Calculated properties

r2SCAN+rVV10 run on Ba2GeSb2 (space group P21/c) finished: unit cell volume (20 atoms) = 725.6 Å³, volume per atom = 36.28 Å³
r2SCAN+rVV10 run on Pt3Te8 (space group R-3) finished: unit cell volume (hexagonal axes) = 828.0 Å³, number of formula units Z = 3, volume per atom = 25.09 Å³
PET-OMat-S (machine-learned potential) run on HfNbO8Zr2 (space group P-4m2) finished: cell volume = 135.8 Å³, number of atoms in the cell = 12
PBE+D3(BJ) run on SSeZr (space group P21/m) finished: conventional cell volume (6 atoms) = 139.4 Å³
SevenNet-0 (machine-learned potential) run on GeO8Si3 (space group P3m1) finished: volume of the unit cell (12 atoms) = 218.2 Å³
r2SCAN meta-GGA run on NiPdPt4 (space group P4/mmm) finished: unit cell volume (6 atoms) = 87.12 Å³
DFT (PBEsol) run on D03-type AlV3 finished: cell volume = 214.7 Å³, number of atoms in the cell = 16
AM05 run on Ba3S4Zn (space group R-3c) finished: volume of the unit cell (hexagonal axes, 48 atoms) = 1383 Å³, volume per atom = 28.81 Å³
r2SCAN+rVV10 run on AgCdCl4 (space group P21/c) finished: unit cell volume = 287.8 Å³, number of atoms in the cell = 12
r2SCAN meta-GGA run on Ag2CuSn (space group P4/mmm) finished: volume of the unit cell = 69.21 Å³, number of formula units Z = 1
r2SCAN meta-GGA run on Ag2CdHfSe2Te2 (space group Fmm2) finished: unit cell volume (32 atoms) = 981.3 Å³
r2SCAN+rVV10 run on TaIrSe4 (space group Cm) finished: unit cell volume (12 atoms) = 264.2 Å³
r2SCAN meta-GGA run on Ba5Mg4In4 (space group C2/m) finished: volume of the conventional unit cell (Z = 2) = 918.3 Å³
DFT (PBEsol) run on Cd3MgSTe3 (space group R3m) finished: unit cell volume (hexagonal axes) = 754.3 Å³, number of atoms in the cell = 24
r2SCAN meta-GGA run on Ag2In3Sn (space group Fmm2) finished: unit cell volume (Z = 4) = 543.0 Å³
MACE-MPA-0+D3(BJ) (machine-learned potential) run on WMo2S6 (space group Cm) finished: unit cell volume = 317.0 Å³, number of atoms in the cell = 18
DFT (PBE) run on GeHf3 (space group Pm-3n) finished: unit-cell volume (Z = 2) = 161.5 Å³
r2SCAN meta-GGA run on Cs3LuO6Sb2 (space group P-3m1) finished: volume of the conventional unit cell = 262.2 Å³, number of atoms in the cell = 12
r2SCAN meta-GGA run on Ge4IrNi3Y2 (space group P4mm) finished: unit cell volume = 163.8 Å³, number of atoms in the cell = 10
B3LYP+SOC run on Ba2Lu2O5 (space group Ima2) finished: cell volume V (36 atoms) = 661.9 Å³, volume per atom = 18.39 Å³
vdW-DF3-opt2 run on Ba4BrHN2 (space group R-3m) finished: volume of the conventional unit cell (hexagonal axes) = 630.2 Å³, number of formula units Z = 3
HSE06 hybrid DFT run on theta-tantalum nitride (space group P-6m2) finished: unit-cell volume = 21.34 Å³, number of formula units Z = 1
r2SCAN meta-GGA run on Cd3In2N8P2Zn (space group P1) finished: unit cell volume = 206.6 Å³, number of atoms in the cell = 16
r2SCAN meta-GGA run on O4Rb5Tl (space group P21212) finished: unit-cell volume = 478.6 Å³, number of formula units Z = 2
r2SCAN+U run on Co2GeO6Sr (space group Ama2) finished: volume of the unit cell = 486.0 Å³, number of formula units Z = 4
DFT (PBE) run on CsCl-type MnV finished: cell volume = 23.85 Å³, number of atoms in the cell = 2
r2SCAN+U run on Mn2O3 (manganese(III) oxide) (space group Fdd2) finished: volume of the unit cell = 404.8 Å³, number of atoms in the cell = 40
PET-OMAD-S (machine-learned potential) run on chalcopyrite cadmium germanium arsenide (space group I-42d) finished: unit-cell volume = 400.3 Å³, number of atoms in the cell = 16
r2SCAN+rVV10 run on C22H26F6N6O8PtS2 (space group P-1) finished: unit cell volume = 702.2 Å³, number of formula units Z = 1
r2SCAN+rVV10 run on Cr5Cu (space group Cmmm) finished: unit cell volume = 135.6 Å³, number of formula units Z = 2
r2SCAN meta-GGA run on Gd3Ga2 (space group I4/mcm) finished: volume of the unit cell = 2072 Å³, number of atoms in the cell = 80
MACE-MPA-0 (machine-learned potential) run on CuMo (space group Pmma) finished: unit cell volume (4 atoms) = 55.40 Å³